Simulation summary

When CsRbAg6Te2S2 (Cm, no. 8) is calculated with DFT-PBEsol, the bulk modulus is 12 GPa.
We ran DFT-r2SCAN on Sr2Pd3PtSi4 (P-4m2, no. 115) and found that its volume is 18.5 Å³ per atom.
We ran r2SCAN shifted to the HSE06 gap on SrPu2H8 (C2/m) and found that its refractive index at 589 nm (at 54° from a) is 2.45, its refractive index at 589 nm (along b) is 2.57 and its refractive index at 589 nm (at 28° from c) is 2.64.
We ran DFT-r2SCAN on Zr8C5N3 (R-3m, no. 166) and found that its root mean square Fermi speed is 0.86 ×10⁶ m/s, its coupling weighted logarithmic mean phonon energy is 40 meV, its coupling weighted root mean square phonon energy is 49 meV, its lambda times mean square phonon energy is 990 meV², its phonon energy below which half of lambda lies is 52 meV and its highest phonon energy is 82 meV.
When CmMnSbO (P4/nmm) is calculated with DFT-r2SCAN, the field gradient Vzz (Mn) is 1.33 ×10²¹ V/m², the field gradient's asymmetry (Mn) is 0.16, the quadrupole coupling size (Mn) is 10.6 MHz, the highest NQR line (Mn) is 3.18 MHz, the field gradient Vzz (Sb) is -2.96 ×10²¹ V/m² and the field gradient's asymmetry (Sb) is 0.12.
We ran r2SCAN+rVV10 on KHf2S4 (P2/m) and found that its absorption of a small sphere in water (400 to 700 nm) is 3.1 μm²/μm³ and its absorption of a small sphere in water (700 to 1350 nm) is 17 μm²/μm³.
When LaNi6Si4 (P-6m2, no. 187) is calculated with DFT-r2SCAN, the states at the Fermi level is 0.54 per eV per atom.
When Sc6NiSe2 (P-62m) is calculated with DFT-r2SCAN, the bulk modulus is 81 GPa.